With BEEF-vdW, we obtain for Ni₂Pd₃RuSi₃ (No. 38) a unit cell volume of 241.8 Å³, a number of atoms in the cell of 18 and a volume per atom of 13.43 Å³.
With HSE06+D3, we obtain for LaHgI5 (Cm) a unit cell volume of 1095 Å³ and a number of atoms in the cell of 28.
Calculations on Ru₂HfSi₂ (No. 139) with r2SCAN yield a unit cell volume of 153.2 Å³ and a number of atoms in the cell of 10.
Calculations on ScClF₂ (No. 65) with HSE06+D3 yield a unit cell volume (Z = 4) of 319.5 Å³ and a volume per atom of 19.97 Å³.
Calculations on PbSb (No. 119) with MACE-MPA-0 (machine-learned potential) yield a unit cell volume (Z = 2) of 125.2 Å³.
With r2SCAN, we obtain for Hg₄Mg₄S₇Se (No. 156) a unit cell volume of 396.6 Å³ and a number of atoms in the cell of 16.
Calculations on In₂Ag₅O₆ (No. 162) with r2SCAN yield a unit cell volume of 184.0 Å³ and a number of formula units Z of 1.
With PBEsol, we obtain for K3Bi3Te2SSe3 (Cm) a unit cell volume of 751.3 Å³ and a number of atoms in the cell of 24.